Formula; Space group; Functional; Result
cubic Ni6Sc2B; Fm-3m; r2SCAN; unit-cell volume (36 atoms) 423.7 Å³
monoclinic Sn2Hf5S12; C2/m; r²SCAN+rVV10; "conventional cell volume 893.4 Å³; number of atoms in the cell 38; volume per atom 23.51 Å³"
hexagonal SnGe; P6_3/mmc; r2SCAN; "volume of the conventional unit cell 96.91 Å³; number of formula units Z 2"
orthorhombic SnAgYS3; Pnma; r2SCAN; "volume of the unit cell 565.2 Å³; number of atoms in the cell 24; volume per atom 23.55 Å³"
trigonal W3Nb2S2Se8; P3m1; r²SCAN+rVV10; "cell volume V (Z = 1) 310.2 Å³; volume per atom 20.68 Å³"
Cr2Nb4C3; P-3m1; PET-OMat-S (machine-learned potential); "unit cell volume 116.2 Å³; number of formula units Z 1"
Sr2ZrHfO6; P4/mmm; SevenNet-l3i5 (machine-learned potential); unit-cell volume (10 atoms) 144.9 Å³
tetragonal Mo5V3; P4/mmm; r2SCAN; "unit cell volume 117.0 Å³; number of atoms in the cell 8"
FrRb2Ag3Sb2; R-3m; MS2; "unit cell volume (hexagonal axes) 831.6 Å³; number of formula units Z 3"
cubic Rb2PbCl6 (rubidium hexachloroplumbate); Fm-3m; BLYP; unit cell volume (36 atoms) 1251 Å³
Hf2CoGe2; P4/mbm; r2SCAN; "cell volume 162.7 Å³; number of formula units Z 2"
rhombohedral Hg2Zn2SSe3; R3m; r²SCAN+rVV10; "unit-cell volume (hexagonal axes) 593.4 Å³; number of formula units Z 3; volume per atom 24.73 Å³"